r²SCAN gives the chalcopyrite zinc silicon nitride (110) surface (N termination above ZnSi) a surface energy of 2.32 J/m2. r2SCAN+rVV10 with HSE06 band edges predicts that a Hg vacancy (V$_{Hg}$) in CdHgTe$_2$ (Pmn2$_1$, orthorhombic) (at the allowed chemical potentials that minimize its formation energy) has a formation energy with Fermi level at valence band top (charge +2) of 1.58 eV, a formation energy with Fermi level at valence band top (charge +1) of 2.24 eV, a formation energy with Fermi level at valence band top (charge 0) of 1.28 eV and a formation energy with Fermi level at valence band top (charge -2) of 1.80 eV. r2SCAN+rVV10 predicts that XeF$_3$ (P2$_1$/c, monoclinic) has a cohesive energy with spin-orbit coupling of 1.42 eV/atom. r2SCAN+rVV10 gives WNiRb$_2$S$_4$ (Fddd, orthorhombic) a cohesive energy with spin-orbit coupling of 4.38 eV/atom.